formula & symmetry & expt. & functional & formation energy [eV per atom] \\
\hline
antiperovskite Mn3ZnN & Pm-3m & - & r2SCAN+rVV10 & -0.39 \\
ZnTe & P6$_4$22, hexagonal & ZnTe (zincblende, F-43m): formation enthalpy = -120.5 kJ/mol, or -0.6244 eV/atom (298 K) & r2SCAN+rVV10 & -0.39 \\
PtSnZrTe$_6$ & Cm, monoclinic & - & vdW-DF-C09 & -0.40 \\
Co$_2$BaGe & P6$_3$/mmc, hexagonal & - & SevenNet-l3i5 (machine-learned potential) & -0.28 \\